DFT results

r2SCAN meta-GGA gives Sr2Ni4Sn3Sb [P-4m2] an E above hull of 100 meV per atom, a cohesive energy of 3.88 eV/atom, a density of states at the Fermi level of 0.56 per eV per atom, a γ_band of 13.1 mJ/(mol K²), a density of 7.10 g/cm^3 and a ΔHf (incl. SOC) of -0.428 eV/atom.